Task: estimate the r2SCAN+D3(BJ) result for hafnium disulfide [P6_3/mmc].
Answer: conventional cell volume (6 atoms) 132.6 Å³

Task: estimate the r²SCAN result for Ir3SmB [Pm-3m].
Answer: unit cell volume 76.12 Å³ and number of formula units Z 1

Q: What does r²SCAN give for Ba4PCl5 [Immm]?
A: The volume of the conventional unit cell is 721.1 Å³ and the number of formula units Z is 2.

Q: What does r2SCAN+rVV10 give for AlInPd4 [Pmn2_1]?
A: The unit-cell volume is 183.8 Å³ and the number of formula units Z is 2.

Q: What does PET-OMAD-S+D3(BJ) (machine-learned potential) give for Sr3Al2O6 [I4/mmm]?
A: The cell volume V (22 atoms) is 273.7 Å³.

Task: estimate the SevenNet-l3i5 (machine-learned potential) result for face-centered cubic palladium.
Answer: cell volume 61.85 Å³ and number of atoms in the cell 4

Task: estimate the MACE-MPA-0 (machine-learned potential) result for BaSrTi2O6 [P4/mmm].
Answer: unit cell volume 126.8 Å³ and number of atoms in the cell 10

Task: estimate the PBE result for Cd2MgSSe2 [P-3m1].
Answer: volume of the unit cell 130.8 Å³ and number of atoms in the cell 6

Q: What does r2SCAN+rVV10 give for tetradymite-type Bi2Te2Se [R-3m]?
A: The unit cell volume (hexagonal axes, 15 atoms) is 500.5 Å³ and the volume per atom is 33.37 Å³.

Q: What does PBEsol give for Y4SnSbSeS [P2/m]?
A: The conventional cell volume (8 atoms) is 201.9 Å³.

Task: estimate the r²SCAN result for Sr3WN4 [Pbca].
Answer: volume of the unit cell 1190 Å³ and number of atoms in the cell 64

Q: What does PET-OMat-S (machine-learned potential) give for TaP [P63mc] (remark: doubtful: it relaxed to a cell whose proportions differ from the given one's by over 8%)?
A: The volume of the conventional unit cell (4 atoms) is 76.37 Å³.

Task: estimate the PBEsol result for Al3Au4 [Im-3m].
Answer: unit cell volume (14 atoms) 238.4 Å³ and volume per atom 17.03 Å³

Task: estimate the r2SCAN+rVV10 result for AuFr2O2 [I4/mmm].
Answer: unit-cell volume 281.0 Å³ and number of formula units Z 2

Task: estimate the HSE06 result for Ag2Y [I4/mmm].
Answer: cell volume 129.5 Å³ and number of atoms in the cell 6

Q: What does PBEsol give for SnHgLi2S2Te2 [Ama2]?
A: The cell volume (32 atoms) is 869.3 Å³.

Q: What does r²SCAN give for MoMnCoN3 [Cm]?
A: The volume of the unit cell is 224.2 Å³, the number of atoms in the cell is 24 and the volume per atom is 9.340 Å³.

Q: What does r2SCAN+rVV10 give for In4CaCl6 [P4/mnc]?
A: The cell volume V (22 atoms) is 615.3 Å³.

Task: estimate the PBEsol result for C15 V2Zr [Fd-3m].
Answer: unit cell volume (24 atoms) 381.7 Å³

Task: estimate the PET-OMat-S (machine-learned potential) result for TiZr2N3 [C2/m].
Answer: unit cell volume (Z = 2) 135.7 Å³ and volume per atom 11.31 Å³

Task: estimate the r²SCAN result for Zn9Cu2Sc3 [Immm].
Answer: volume of the unit cell (28 atoms) 435.4 Å³ and volume per atom 15.55 Å³

Q: What does r²SCAN give for zinc-blende boron phosphide?
A: The conventional cell volume (8 atoms) is 93.36 Å³.

Q: What does SevenNet-l3i5 (machine-learned potential) give for TaVO4 [Pmn2_1]?
A: The unit cell volume (Z = 2) is 139.3 Å³ and the volume per atom is 11.61 Å³.

Task: estimate the r2SCAN+D3(BJ) result for C18H8N4O2 [C2/m].
Answer: volume of the conventional unit cell 612.4 Å³ and number of atoms in the cell 64

Q: What does MS-B86bl give for Al2W2Ti [P4/mbm]?
A: The cell volume V (Z = 2) is 154.5 Å³.

Task: estimate the MACE-MPA-0 (machine-learned potential) result for NiMgO2 [C2/m] (remark: not the ground state).
Answer: volume of the unit cell 77.50 Å³ and number of atoms in the cell 8

Q: What does r2SCAN+rVV10 give for L21 AlAu2Sc?
A: The unit cell volume is 277.8 Å³ and the number of formula units Z is 4.

Q: What does MACE-MPA-0 (machine-learned potential) give for Sc3SeS2 [Immm]?
A: The cell volume V (Z = 2) is 222.4 Å³.

Q: What does r²SCAN give for AlBiLa2O6 [Fm-3m]?
A: The cell volume V (Z = 4) is 548.6 Å³.

Task: estimate the BEEF-vdW result for WV2Ge2Si4 [C222].
Answer: cell volume V 246.3 Å³ and number of atoms in the cell 18

Q: What does r²SCAN give for AuTi10Sb5 [I422]?
A: The volume of the unit cell (Z = 2) is 585.9 Å³ and the volume per atom is 18.31 Å³.

Task: estimate the PET-OMat-S (machine-learned potential) result for Cd2Sn4Te5S [Cmmm].
Answer: conventional cell volume 738.0 Å³ and number of formula units Z 2